First-principles data

Task: estimate the PET-OMAD-S (machine-learned potential) result for rhombohedral Sc2C (#166).
Answer: lowest Γ-point phonon frequency excluding acoustic modes (imaginary reported as negative) 205.4 cm-1, direction-averaged CLTE at 300 K 9.266 10⁻⁶/K, Grüneisen coefficient at a temperature of 300 K 0.911, heat capacity at constant pressure (300 K) 63.09 J/(mol K) and standard entropy at 298.15 K 63.90 J/(mol K)

Task: estimate the r2SCAN+DMFT at 600 K with a fixed double counting result for NbVMn4 (F-43m) (double counting: fixed, bands: r2scan, kelvin: 600).
Answer: magnetic-ion contribution to the states at the poorer edge of the DMFT gap (0 if there is no gap or a wide band sets it) 0.00 % and electronic heat capacity coefficient by DMFT 28.8 mJ/(mol K²)

Q: What does r²SCAN give for tetragonal In5PtBa (#123)?
A: The energy above the convex hull is 106 meV atom⁻¹, the E_coh is 3.29 eV atom⁻¹, the N(EF) is 0.35 per eV per atom, the Sommerfeld parameter γ from the bare DOS at EF is 5.74 mJ/(mol K²), the mass density is 8.17 g cm⁻³ and the formation enthalpy with spin-orbit coupling is -0.472 eV atom⁻¹.

Task: estimate the r2SCAN+rVV10 result for triclinic K2GeSe3 (#2).
Answer: phonon entropy at 50 K 46.2 J/(mol K), phonon entropy at 100 K 109.2 J/(mol K), phonon entropy at 200 K 196.2 J/(mol K), phonon entropy at 298 K 252.6 J/(mol K), phonon entropy at 600 K 354.6 J/(mol K) and phonon entropy at 1000 K 430.8 J/(mol K)

Task: estimate the GGA-PBEsol result for tetragonal CdAs2 (#98) (under an applied pressure of 3 GPa).
Answer: lowest Γ-point phonon frequency excluding acoustic modes (imaginary reported as negative) 43.98 cm-1, Grüneisen coefficient at a temperature of 300 K 0.367, heat capacity at constant pressure (300 K) 71.16 J/(mol K) and standard entropy at 298.15 K 118.20 J/(mol K)

Task: estimate the r²SCAN result for orthorhombic Rh3Ni2V3 (#47).
Answer: energy above the convex hull 49 meV atom⁻¹, E_coh 5.27 eV atom⁻¹, N(EF) 0.75 per eV per atom, Sommerfeld parameter γ from the bare DOS at EF 14.16 mJ/(mol K²) and mass density 9.55 g cm⁻³

Task: estimate the r²SCAN result for monoclinic Mo9W2 (#12).
Answer: energy above the convex hull 2 meV atom⁻¹, E_coh 6.06 eV atom⁻¹, N(EF) 0.52 per eV per atom, Sommerfeld parameter γ from the bare DOS at EF 13.4 mJ/(mol K²), mass density 11.85 g cm⁻³ and formation enthalpy with spin-orbit coupling 0.003 eV atom⁻¹

Q: What does r2SCAN+rVV10 give for amorphous Al0.55Ca0.26Si0.19O1.465 (remark: a learned potential made the glass)?
A: The vibrational entropy at 300 K is 1.86 k_B per atom and the E_ZPE is 86.8 meV atom⁻¹.